r2SCAN+rVV10 gives NbSeS (P-3m1) an interband contribution to ε2 at 0.5 eV of 0.85, an interband contribution to ε2 at 0.75 eV of 0.43, an interband contribution to ε2 at 1 eV of 2.3, an interband contribution to ε2 at 1.25 eV of 4.2, an interband contribution to ε2 at 1.5 eV of 6.4 and an interband contribution to ε2 at 2 eV of 5.7.
r2SCAN shifted to the HSE06 gap predicts that HfO12Rb2W3 (R-3m, No. 166) has a threshold energy for direct absorption of 1 per micrometer of 4.14 eV, a calculated E_onset − Eg of 0.17 eV, a threshold energy for direct absorption of 10 per micrometer of 4.66 eV, an absorption coefficient at 589 nm from direct transitions of 0.00 per μm and a limiting efficiency of a 0.5-micrometre-thick solar cell based on the direct absorption spectrum of 0.0 %.
r2SCAN+rVV10 predicts that LaZn5 (0001) (P6/mmm)/RhF3 (01-12) (R-3c) (remark: this method failed a lab check: work of separation) has a work of separation W_sep of 2.82 J/m².
r2SCAN meta-GGA predicts that HfAl2 (Fd-3m) has a mean atomic volume of 17.1 Å3/atom.